trigonal Ti₅Mo (No. 164) by MACE-MPA-0 (machine-learned potential) -> unit cell volume (6 atoms) 99.69 Å³, volume per atom 16.62 Å³
tetragonal RbMgP (No. 129) by LDA -> unit cell volume 149.8 Å³, number of formula units Z 2
orthorhombic CuGeO₃ by r2SCAN+D3(BJ) -> cell volume V (Z = 2) 117.1 Å³
Ti4Ta4CrMo (P-1) by PBEsol -> unit cell volume 162.2 Å³, number of atoms in the cell 10
monoclinic Cd₃SeTe₂ (No. 8) by PET-OMAD-S (machine-learned potential) -> unit cell volume (Z = 2) 385.2 Å³
trigonal Cs₂NaMnH₆ (No. 164) by MACE-MPA-0 (machine-learned potential) -> unit-cell volume 188.2 Å³, number of atoms in the cell 10, volume per atom 18.82 Å³
rhombohedral CaPtSc₆I₁₂ (No. 148) by r2SCAN+rVV10 -> volume of the unit cell (hexagonal axes) 2008 Å³, number of atoms in the cell 60
orthorhombic Ta₄RuRh₃Ga₂Al₂ (No. 44) by HSE06 -> unit-cell volume (24 atoms) 361.2 Å³, volume per atom 15.05 Å³
monoclinic Cd₂SnO₄ (No. 12) by HSE06 -> cell volume 191.0 Å³, number of formula units Z 2
tetragonal Pb₂FeNbO₆ (No. 123) by PET-OMat-S (machine-learned potential) -> volume of the unit cell 133.2 Å³, number of atoms in the cell 10
orthorhombic MgSn₂O₅ (No. 63) by HSE06 -> cell volume 413.4 Å³, number of formula units Z 4
CaPb2TeO6 (C2/c) by r2SCAN -> unit cell volume (40 atoms) 574.8 Å³